DFT results

SrRh3As2 in C2/m / r²SCAN / mean atoms-in-molecules (AIM) basin volume for Sr 16.6 Å^3 / mean atoms-in-molecules (AIM) basin volume for Rh 17.8 Å^3 / mean atoms-in-molecules (AIM) basin volume for As 17.6 Å^3
Hf2WIn in P4/mmm / r²SCAN / mean atoms-in-molecules (AIM) basin volume for Hf 15.6 Å^3 / mean atoms-in-molecules (AIM) basin volume for W 24.0 Å^3 / mean atoms-in-molecules (AIM) basin volume for In 24.8 Å^3
NiRu3Sb8 in P2/m / r²SCAN / mean atoms-in-molecules (AIM) basin volume for Ni 13.8 Å^3 / mean atoms-in-molecules (AIM) basin volume for Ru 18.5 Å^3 / mean atoms-in-molecules (AIM) basin volume for Sb 23.5 Å^3
PtZn4 in I4/m / r²SCAN / mean atoms-in-molecules (AIM) basin volume for Pt 20.3 Å^3 / mean atoms-in-molecules (AIM) basin volume for Zn 12.4 Å^3
Mg2Pd3Sn in R-3m / r²SCAN / mean atoms-in-molecules (AIM) basin volume for Mg 7.1 Å^3 / mean atoms-in-molecules (AIM) basin volume for Pd 24.2 Å^3 / mean atoms-in-molecules (AIM) basin volume for Sn 21.8 Å^3
Sc3Zr3RuTe2 in P-62m / r²SCAN / mean atoms-in-molecules (AIM) basin volume for Sc 13.4 Å^3 / mean atoms-in-molecules (AIM) basin volume for Zr 19.7 Å^3 / mean atoms-in-molecules (AIM) basin volume for Ru 30.5 Å^3 / mean atoms-in-molecules (AIM) basin volume for Te 34.3 Å^3
Pd6Cu5Ga in Cmmm / r²SCAN / mean atoms-in-molecules (AIM) basin volume for Pd 15.7 Å^3 / mean atoms-in-molecules (AIM) basin volume for Cu 11.0 Å^3 / mean atoms-in-molecules (AIM) basin volume for Ga 11.0 Å^3
BaCeCuTeS2 in Cmcm / r²SCAN+rVV10 / mean atoms-in-molecules (AIM) basin volume for Ba 28.4 Å^3 / mean atoms-in-molecules (AIM) basin volume for Ce 20.9 Å^3 / mean atoms-in-molecules (AIM) basin volume for Cu 14.7 Å^3 / mean atoms-in-molecules (AIM) basin volume for Te 41.5 Å^3 / mean atoms-in-molecules (AIM) basin volume for S 33.5 Å^3